Formula  Space group  Case  Functional  Remark  Result
FeNbF₆  Fm3̄m  (001) plane strained biaxially by +1%  r²SCAN  -  spin polarization P close to the Fermi level -100 %
defect chalcopyrite zinc thiogallate  -  antisite zinc on the gallium sublattice (ZnGa), 2b site (0, 0, 0.5), under growth conditions most favorable to the defect  r²SCAN with HSE06 band edges  further charges may be stable  defect formation energy with EF halfway between the VBM and CBM 0.27 eV
Sr₅O(AsO₄)₃  P6₃/m  -  r²SCAN  -  formation energy -2.47 eV atom⁻¹
Ga₅N₃As₂  R3m  +2% (101̄0) biaxial strain, out-of-plane dimension fixed  CHGNet 0.3.0 (machine-learned potential)  -  lowest optical phonon frequency at Γ (imaginary shown as negative) 29.37 cm-1
LaRh₄O₈  C2/m  -  HSE  -  computed minimum direct band gap 0.74 eV
GeS  P21/m  self-trapped electron  r²SCAN+rVV10  The perfect crystal gains by a distortion that a defect or a carrier set off in another calculation, so it is probably unstable at 0 K, and these numbers are for the undistorted form; no self-trapped carrier was found  self-trapping energy 0.00 eV
Ag₆Au₂In  C2/c  -  r²SCAN  -  Fermi-level DOS projected onto Ag 4d orbitals (per eV per Ag atom) 0.037; Fermi-level DOS projected onto Au 5d orbitals (per eV per Au atom) 0.067; Fermi-level DOS projected onto In 5s orbitals (per eV per In atom) 0.10; Fermi-level DOS projected onto In 5p orbitals (per eV per In atom) 0.49
non-crystalline Ge₄₄Sb₁₇Se₃₉  -  -  r²SCAN+rVV10  a learned potential made the glass  vibrational specific heat (harmonic, T = 500 K) 0.294 J/(g K); vibrational specific heat (harmonic, T = 600 K) 0.295 J/(g K)